vanadium(V) oxide [P21/m, #11] by r²SCAN+U+rVV10 => unit cell volume 370.7 Å³, number of formula units Z 4
Sr3RuO6 [R-3, #148] by r²SCAN => cell volume (hexagonal axes, Z = 6) 945.6 Å³, volume per atom 15.76 Å³
21R-silicon carbide [R3m, #160] by non-SCC DFTB (tight binding) => cell volume V (hexagonal axes) 442.7 Å³, number of atoms in the cell 42
Ca4AgIn12 [Im-3m] by r²SCAN => unit cell volume (34 atoms) 875.2 Å³, volume per atom 25.74 Å³